[r2SCAN] intermetallic Ba₃NiZn₂ (space group Pnma): N_5d(E_F) of Ba in states/(eV·Ba atom) = 1.05, N_3d(E_F) of Ni in states/(eV·Ni atom) = 0.54, N_3d(E_F) of Zn in states/(eV·Zn atom) = 0.007
[r2SCAN] YHfPd6 (space group P4/mmm): N_4d(E_F) of Y in states/(eV·Y atom) = 0.26, N_5d(E_F) of Hf in states/(eV·Hf atom) = 0.34, N_4d(E_F) of Pd in states/(eV·Pd atom) = 0.041